When KHS [R3m] is calculated with DFT (LDA), the volume of the unit cell (hexagonal axes) is 186.1 Å³ and the number of atoms in the cell is 9.
When Ru$_{6}$Si [Cmcm] is calculated with DFT (r2SCAN), the unit cell volume (28 atoms) is 370.4 Å³ and the volume per atom is 13.23 Å³.
We ran AM05 on Sr$_{2}$AuNi$_{2}$ [Immm] and found that its volume of the unit cell (10 atoms) is 212.3 Å³ and its volume per atom is 21.23 Å³.
When SnSi$_{2}$O$_{6}$ [C222] is calculated with rigid-ion Morse (force field), the volume of the conventional unit cell (Z = 2) is 302.5 Å³.